1. CGeSnTa (Pmm2): MACE-MPA-0 (machine-learned potential) (remark: doubtful: it relaxed to a cell whose proportions differ from the given one's by over 8%) cell volume V 79.34 Å³, number of atoms in the cell 4, volume per atom 19.83 Å³
2. BiKLiNaO4 (P2/c): r2SCAN+rVV10 cell volume V 209.3 Å³, number of atoms in the cell 16
3. AuSn3 (Pm-3m): PBE cell volume V (Z = 1) 100.0 Å³, volume per atom 25.01 Å³
4. CdGe2Br6 (P-3m1): vdW-DF cell volume V 285.1 Å³, number of atoms in the cell 9